Simulation summary

ordered Cs0.25K0.75F [Pm-3m] was studied in WC, where its electron band mass equals 0.51 m0.
ZnGa2SnP4 [Pm] was studied in r2SCAN, where its electron band mass equals 0.21 m0.
Within PBE, zinc-blende gallium phosphide (-0.5% (001) biaxial strain) is found to have an electron band mass of 0.32 m0. In the lab, GaP (F-43m) shows an electron mass of 0.25 m_e (n-type, cyclotron mass, B along [100], pulsed-field cyclotron resonance).
Within PBE+D3(BJ), an ultrathin sheet of antimony telluride [R-3m] (1L) is found to have an electron band mass of 0.10 m0.
Hf2ZrGeO8 [C222] was studied in PBEsol, where its electron band mass equals 1.24 m0.
ScGaAl2N4 [P-42m] was studied in PBE, where its electron band mass equals 0.29 m0.
MgZn2O3 [I-4m2] was studied in MS2, where its electron band mass equals 0.22 m0.
Within PBEsol, calcium fluoride [Fm-3m] (under biaxial strain of +2% in the (111) plane, other dimensions fixed) is found to have an electron band mass of 0.55 m0.
Within r²SCAN+rVV10, HfSBr2 [Immm] is found to have an electron band mass of 0.70 m0.
Within mBJ, w-boron nitride (-1.6% (11-20) biaxial strain) is found to have an electron band mass of 0.43 m0.
Within RPBE, Al3P2Sb [I-4m2] (remark: doubtful) is found to have an electron band mass of 0.35 m0.
B2NP [I-42d] (+0.5% (110) biaxial strain) was studied in GLLB-SC (remark: doubtful), where its electron band mass equals 0.36 m0.